Crystal; Space group; Case; Theory; Calculated band-gap energy [eV]
Ge5SSe3Te; R3m; (11-20) surface, 7.9 Å film; DFT (r2SCAN); 1.07
C1 F3 I1; #64; -; hybrid DFT (HSE06); 4.60